MgGa2Te4 in R-3m, No. 166, calculated at 300 K | r²SCAN+rVV10 | cubic force at classical thermal amplitudes (% of harmonic): 20 | percent of heat-carrying phonon scattering due to four-phonon processes: 12 | percent of lattice heat conduction due to interband phonon tunneling: 1
Ca3Se2S in P-3m1, No. 164, calculated at 300 K | r²SCAN+rVV10 | cubic force at classical thermal amplitudes (% of harmonic): 18 | percent of heat-carrying phonon scattering due to four-phonon processes: 9 | percent of lattice heat conduction due to interband phonon tunneling: 1
YWN3 in R3c, No. 161, calculated at 300 K | DFT-r2SCAN | cubic force at classical thermal amplitudes (% of harmonic): 14 | percent of heat-carrying phonon scattering due to four-phonon processes: 4 | percent of lattice heat conduction due to interband phonon tunneling: 6
Sr5P4 in Cmce, at 600 K | r²SCAN+rVV10 | cubic force at classical thermal amplitudes (% of harmonic): 27 | percent of heat-carrying phonon scattering due to four-phonon processes: 9 | percent of lattice heat conduction due to interband phonon tunneling: 21
NaLi2AcBi2 in P-3m1, No. 164, calculated at 300 K | r²SCAN+rVV10 | cubic force at classical thermal amplitudes (% of harmonic): 20 | percent of heat-carrying phonon scattering due to four-phonon processes: 15 | percent of lattice heat conduction due to interband phonon tunneling: 2
In2(CN2)3 in R-3c, No. 167, calculated at 600 K | DFT-r2SCAN | cubic force at classical thermal amplitudes (% of harmonic): 21
CdSc2Se4 in Fd-3m, No. 227, calculated at 300 K | r²SCAN+rVV10 | cubic force at classical thermal amplitudes (% of harmonic): 20 | percent of heat-carrying phonon scattering due to four-phonon processes: 11 | percent of lattice heat conduction due to interband phonon tunneling: 5
Be2TeS in I-42d, No. 122, calculated at 600 K | DFT-r2SCAN | cubic force at classical thermal amplitudes (% of harmonic): 23 | percent of heat-carrying phonon scattering due to four-phonon processes: 8 | percent of lattice heat conduction due to interband phonon tunneling: 1
Ca2SiS4 in Pnma, at 600 K | DFT-r2SCAN | cubic force at classical thermal amplitudes (% of harmonic): 25 | percent of heat-carrying phonon scattering due to four-phonon processes: 14 | percent of lattice heat conduction due to interband phonon tunneling: 20
Fe3OF5 in C2/m, No. 12, calculated at 300 K | r²SCAN+U | cubic force at classical thermal amplitudes (% of harmonic): 20 | percent of heat-carrying phonon scattering due to four-phonon processes: 8 | percent of lattice heat conduction due to interband phonon tunneling: 10
thorianite (thorium dioxide), calculated at 600 K | DFT-r2SCAN | cubic force at classical thermal amplitudes (% of harmonic): 17 | percent of heat-carrying phonon scattering due to four-phonon processes: 7 | percent of lattice heat conduction due to interband phonon tunneling: 6
Ca2PF in Pmmn, at 300 K | DFT-r2SCAN | cubic force at classical thermal amplitudes (% of harmonic): 19 | percent of heat-carrying phonon scattering due to four-phonon processes: 11 | percent of lattice heat conduction due to interband phonon tunneling: 4